Formula; Symmetry; System; Functional; Remark; Result
Ba4SrRu3O12; No. 186; -; r2SCAN meta-GGA; -; "mean Bader basin volume (Ba) 23.1 Å³; mean Bader basin volume (Sr) 14.9 Å³; mean Bader basin volume (Ru) 9.9 Å³; mean Bader basin volume (O) 13.2 Å³"
BaLaCrO4; No. 107; -; r²SCAN+U and HSE06; signs depend on the cell's orientation; "piezoelectric strain coefficient (d15) 14.4 pC/N; piezoelectric strain coefficient (d31) 0.6 pC/N; piezoelectric strain coefficient (d33) -0.3 pC/N"
Ti2MnSe4S2; No. 12; -; PBEsol+DMFT; -; "largest lasting moment of a d shell in the paramagnet 3.019 μB; largest instantaneous moment of a d shell 3.274 μB"
P21/c TaON(11-1) on I-42d AgInTe2(001); -; -; r²SCAN+rVV10 with HSE06 band edges; -; "valence offset (film less substrate) -2.37 eV; conduction offset (film less substrate) -0.09 eV"
Zr8N5; No. 115; -; r2SCAN meta-GGA; -; bulk modulus 193 GPa
LaHgPb; No. 186; -; DFT (PBEsol); -; energy of formation -0.52 eV per atom
Ca10(O2)(PO4)6; No. 147; at 300 K; r2SCAN meta-GGA; -; "cubic forces at classical thermal displacements percent of harmonic 14; four phonon percent of heat carrying phonons scattering 19; tunnelling percent of conductivity 40"
KGdSiSe4; No. 4; -; r²SCAN+rVV10 shifted to the HSE06 gap; -; "refractive index at long wavelengths 2.31; electronic permittivity 5.33; refractive index at 589 nm 2.43; birefringence at long wavelengths 0.109; birefringence at 589 nm 0.140; Abbe number 14"
Mg3InGa4; No. 51; -; r2SCAN meta-GGA; -; "width of hyperbolic range 0.00 eV; mean interband ε2 from 800 to 2500 nm 76"
MgCdTe2; No. 31; -; DFT (PBEsol); -; "lowest optical phonon at the zone centre (negative if imaginary) 29.51 cm⁻¹; mean lattice thermal conductivity at 300 K 3.735 W/(m K); mean lattice thermal conductivity at 300 K with a single isotope of each element 3.792 W/(m K)"
Ti3Rh2In3; P-62m; (0001) surface, ending in Rh2In3 over 3 Ti; r2SCAN meta-GGA; -; work function 4.25 eV
FeTa2O6; P42/mnm; -; r²SCAN+U; -; bulk modulus 206 GPa